Calculated properties

In₆GaBi₄ (P6̄m2, no. 187) by r2SCAN+rVV10 -> reflectance (450 nm) 78 %, reflectance (550 nm) 73 %, reflectance (633 nm) 76 %, reflectance (650 nm) 77 %
amorphous Si77Al13La10 oxide by r2SCAN+rVV10 (remark: a learned potential made the glass; the cells have voids) -> Cahill-Pohl minimum thermal conductivity at 300 K 1.0 W/(m K), Cahill-Pohl minimum thermal conductivity at high temperature 1.1 W/(m K), longitudinal speed of sound 5.55 km/s, transverse speed of sound 3.22 km/s
Y₂NiPtC (P4/mmm, no. 123) by MACE-MPA-0 (machine-learned potential) -> formation energy -0.71 eV per atom
Rb₂PdPoO₆ (P3̄m1, no. 164) by r2SCAN -> electron density of states mass 1.7 m_e, effective density of conduction states at 300 K 5.5e+19 per cm³, distance to the next conduction band 0.77 eV, hole mass 6.2 m_e, hole density of states mass 12 m_e, effective density of valence states at 300 K 1e+21 per cm³
PtAlO₄ (I4₁md, no. 109) by r2SCAN -> free path beyond which half of the heat is carried at 300 K by the Boltzmann equation in r2SCAN 138.8 nm, share of the heat-carrying phonons' scattering that is by four-phonon collisions at 300 K by the Boltzmann equation in r2SCAN 2.0 %, rise in the lattice thermal conductivity in r2SCAN at 300 K with one isotope of each element 0.76 %
K5Na3Mo4O16 (P1), O vacancy, site 1a at 0.76 0.05 0.67 by r2SCAN with HSE06 band edges (remark: further charges may be stable) -> transition level above valence band (+2/0) 3.78 eV, transition level below conduction band (+2/0) 2.10 eV, transition level above valence band (0/-1) 5.55 eV, transition level below conduction band (0/-1) 0.33 eV
Ga₂As₂Se₃Te₃ (P2/m, no. 10), -0.5% [010] uniaxial strain by HSE06 -> volume 26.0 Å³ per atom
Zn₂GaPN₄ (I4̄, no. 82), O substituting for N (ON), μi fixed by the host's decomposition phases by r2SCAN with HSE06 band edges (remark: further charges may be stable) -> formation energy with Fermi level at valence band top (charge +1) -1.68 eV, formation energy with Fermi level at valence band top (charge -1) 5.91 eV
Sc₂Ag₈Zn (C2/m, no. 12) by r2SCAN -> plasma frequency 4.35 eV, rms Fermi velocity 5.72 ×10⁵ m/s, resistivity times mean free path 15.8 ×10⁻¹⁶ Ω m², lowest plasma frequency 3.94 eV, highest plasma frequency 4.56 eV, resistivity times mean free path along best axis 14.7 ×10⁻¹⁶ Ω m²
Nb₅In (P4/mmm, no. 123), (001) in-plane biaxial strain of +2.4% by r2SCAN -> volume 19.1 Å³ per atom
Ti₂AlC (R3̄m, no. 166) by r2SCAN -> density 4.04 g/cm³, energy above competing phases 80 meV/atom, cohesive energy 5.86 eV/atom, states at Fermi level 0.45 per eV per atom; vs observed: Ti2AlC (211 MAX phase, P63/mmc): density 4.1 g/cm³
Ba2InO (Cmcm) by r2SCAN+rVV10 -> mean Bader basin volume (Ba) 28.6 Å³, mean Bader basin volume (In) 40.7 Å³, mean Bader basin volume (O) 17.1 Å³
MgIrSn (F-43m) by r2SCAN -> states at Fermi level with spin-orbit coupling 0.49 per eV per atom
AgCuNi₂O₄ (P6̄m2, no. 187) by PET-OMat-S (machine-learned potential) -> volume 11.5 Å³ per atom
Zn₂P₂S₇ (C2, no. 5) by r2SCAN (remark: signs depend on the cell's orientation) -> ions' part of the Pockels coefficient (r12) 1.15 pm/V, ions' part of the Pockels coefficient (r61) 0.85 pm/V, ions' part of the Pockels coefficient (r32) -0.78 pm/V, ions' part of the Pockels coefficient (r43) -0.24 pm/V, ions' part of the Pockels coefficient (r63) -0.38 pm/V, ions' part of the Pockels coefficient (r22) 0.90 pm/V
amorphous zirconium yttrium oxide (Y/(Zr+Y) = 0.16) by r2SCAN+rVV10 (remark: a learned potential made the glass; this method failed its lab check; its conductivities tend to be low) -> Allen-Feldman thermal conductivity (100 K) 0.501 W/(m K), Allen-Feldman thermal conductivity (150 K) 0.715 W/(m K), Allen-Feldman thermal conductivity (200 K) 0.864 W/(m K), Allen-Feldman thermal conductivity (250 K) 0.967 W/(m K), Allen-Feldman thermal conductivity (400 K) 1.12 W/(m K), Allen-Feldman thermal conductivity (500 K) 1.17 W/(m K)
cadmium telluride by r2SCAN+rVV10 -> vibrational free energy (50 K) 17 meV/atom, vibrational free energy (100 K) 8 meV/atom, vibrational free energy (200 K) -24 meV/atom, vibrational free energy (298 K) -68 meV/atom, vibrational free energy (600 K) -247 meV/atom, vibrational free energy (1000 K) -545 meV/atom
tetragonal molybdenum dioxide (101)/tetragonal tellurium dioxide (100) stack by r2SCAN+rVV10 -> shortest distance across 1.70 Å, interface dipole -0.29 eV
K₄P₂S₆·4H₂O (P2₁/c, no. 14) by r2SCAN -> bulk over shear modulus 2.32, longitudinal sound speed 4.05 km/s, transverse sound speed 2.12 km/s, mean sound speed 2.37 km/s, Debye temperature 275 K, minimum lattice thermal conductivity 0.70 W/(m K)
BaCa₂MnPHF₄ (P4/nmm, no. 129) by r2SCAN -> largest atomic moment 3.67 μB, magnetisation 0.00 T, lead of parallel spins over the best other order -578 meV per magnetic atom
(H3O)Cr(H5O2)F5·2H2O (Pc) by r2SCAN+U+rVV10 -> magnetic moment 0.00 μB per atom
Ca₆N₂Se₃ (R3̄c, no. 167), 300 K by r2SCAN -> frequency below which heat is carried (50%) 59 cm-1, frequency below which heat is carried (90%) 182 cm-1
ScNiB4 (I4/mmm) by r2SCAN -> unscreened plasma energy of free electrons 2.74 eV, lowest plasmon 21.08 eV, sunlight absorbed by an opaque piece 48 %, daylight through a 10 nm film 27 %, width of hyperbolic range 0.00 eV, mean interband ε2 from 800 to 2500 nm 30
Mn3Pt4Al (I4/mmm) by r2SCAN -> magnetic moment 0.00 μB per atom
lanthanum oxytelluride (I4/mmm, no. 139) by r2SCAN -> calculated band gap 2.47 eV
La4RhO7 (C2/m) by r2SCAN -> elastic constant (C46) -20.8 GPa
BaCaGa₄O₈ (Imm2, no. 44) by r2SCAN -> vibrational free energy (50 K) 64 meV/atom, vibrational free energy (100 K) 62 meV/atom, vibrational free energy (200 K) 51 meV/atom, vibrational free energy (298 K) 33 meV/atom, vibrational free energy (600 K) -61 meV/atom, vibrational free energy (1000 K) -240 meV/atom
Sr₄Ta₂O₉ (P3̄c1, no. 165) by r2SCAN -> bulk over shear modulus 2.53, longitudinal sound speed 5.12 km/s, transverse sound speed 2.61 km/s, mean sound speed 2.92 km/s, Debye temperature 351 K, minimum lattice thermal conductivity 0.93 W/(m K)
OCl₂ (I4₁/amd, no. 141) by HSE06+D3 -> lattice constant a 7.869 Å, lattice constant c 9.855 Å, density 1.892 g/cm³, mean distance to the nearest neighbour 1.680 Å, shortest distance from O to its first shell of neighbours 1.680 Å, longest distance from O to its first shell of neighbours 1.680 Å
BaSrPtZn (R3m, no. 160), (112̄0) surface plane, 6.7 Å slab by rMS-RPBEl -> density of states within about 0.2 eV of the Fermi level 0.687 states/eV per atom
Ga₇AlSb₈ (F4̄3m, no. 216), vanadium substituting for Ga, 24g position, fractional coordinates 0.0, 0.25, 0.25, growth environment where the defect forms most readily by r2SCAN+rVV10 with HSE06 band edges (remark: further charges may be stable) -> formation energy with Fermi level at valence band top (charge 0) 1.35 eV, formation energy with Fermi level at valence band top (charge -1) 2.05 eV
C₆H₁₈ClN₃O₇S (P31c, no. 159) by r2SCAN+rVV10 -> energy above hull 119 meV/atom, cohesive energy 4.18 eV/atom, density 1.84 g/cm³